Simulation summary

Crystal  Symmetry  Method  Result
Pt3Sn2Pb  R32, no. 155  r2SCAN meta-GGA  unit cell volume (hexagonal axes, 36 atoms) 753.9 Å³
ZrSnS4  C2/m, no. 12  PBE+D3(BJ)  volume of the conventional unit cell 268.6 Å³; number of formula units Z 2
Rb2Cu2STe  Amm2, no. 38  DFT-LDA  cell volume (12 atoms) 375.9 Å³
Mg2Pb  Fm-3m  r2SCAN meta-GGA  unit cell volume 322.6 Å³; number of atoms in the cell 12; volume per atom 26.88 Å³
TaVC2  I41/amd  r2SCAN meta-GGA  volume of the unit cell 163.7 Å³; number of formula units Z 4
In4SbP3  P-43m  PET-OMAD-S (machine-learned potential)  cell volume V 220.0 Å³; number of formula units Z 1
Si  Ia-3, no. 206  SG4  unit-cell volume 281.8 Å³; number of atoms in the cell 16
AgAl4Si  P4/mmm, no. 123  HSE06 hybrid DFT  cell volume V 109.9 Å³; number of formula units Z 1
nickeline (NiAs)  -  r2SCAN meta-GGA  unit cell volume 56.52 Å³; number of atoms in the cell 4
Cu2Cd2SSe3  Cmmm, no. 65  r2SCAN meta-GGA  cell volume V 315.0 Å³; number of formula units Z 2
Ga  Cmce  PET-OMAD-S (machine-learned potential)  volume of the conventional unit cell (8 atoms) 152.6 Å³; volume per atom 19.08 Å³
La2ScAlO6  P21/c, no. 14  HSE06 hybrid DFT  unit cell volume (20 atoms) 240.8 Å³
Sr4Sb2O9  P21/c  r2SCAN meta-GGA  unit cell volume (60 atoms) 868.8 Å³
CN  Pnnm, no. 58  DFT (PBEsol)  volume of the unit cell (Z = 4) 49.01 Å³; volume per atom 6.126 Å³
PbZn3TeSe3  Pm, no. 6  r2SCAN meta-GGA  conventional cell volume 215.8 Å³; number of atoms in the cell 8; volume per atom 26.98 Å³
TiMoCo4  F-43m, no. 216  SevenNet-l3i5 (machine-learned potential)  unit-cell volume 293.6 Å³; number of atoms in the cell 24
Sc2Co2Zn  Immm, no. 71  PET-OMat-S (machine-learned potential)  unit-cell volume 157.6 Å³; number of formula units Z 2
Cu3Ge  Pm-3m, no. 221  r2SCAN meta-GGA  volume of the unit cell (4 atoms) 49.56 Å³
CsMnHO  Ima2, no. 46  r2SCAN meta-GGA  volume of the conventional unit cell (16 atoms) 302.6 Å³; volume per atom 18.91 Å³
ZnTh2TiP2N8  C2, no. 5  r2SCAN meta-GGA  conventional cell volume (Z = 2) 340.5 Å³
EuAgAl3  I4mm, no. 107  r2SCAN meta-GGA  volume of the unit cell 208.9 Å³; number of atoms in the cell 10; volume per atom 20.89 Å³
YCo4Ga  Cmmm, no. 65  r2SCAN meta-GGA  volume of the conventional unit cell 174.0 Å³; number of atoms in the cell 12
Ag2CoSnS4  I-4  HSE06 hybrid DFT  cell volume (Z = 2) 369.1 Å³; volume per atom 23.07 Å³
RbAlP  C2/m, no. 12  r2SCAN meta-GGA  unit cell volume 310.7 Å³; number of formula units Z 4; volume per atom 25.89 Å³